First-principles data

## TiSe (P21/m)
r2SCAN+rVV10 results
bare conduction-electron plasma energy Ep: 2.27 eV
minimum Drude plasma frequency over polarization directions: 1.40 eV
lowest-energy plasmon: 20.50 eV
−ε′/ε″ (633 nm): 0.01
solar absorptance at zero transmittance: 53 %
visible light transmittance of a 10 nm film: 42 %

## LiHfSnS4 (Imma)
r2SCAN results
number of electrons in occupied 5d states per Hf atom: 2.6
number of electrons in occupied 5s states per Sn atom: 1.5
band center ε_5s − EF of occupied Sn states: -6.75 eV
number of electrons in occupied 5p states per Sn atom: 1.8
number of electrons in occupied 3p states per S atom: 4.7
band center ε_3p − EF of occupied S states: -3.54 eV

## K2TiP2 (Ibam)
r2SCAN with spin–orbit coupling results
Eg (r2SCAN+SOC): 0.67 eV

## AlHfMg (Pmmn)
r2SCAN results
enthalpy of formation: -0.17 eV atom⁻¹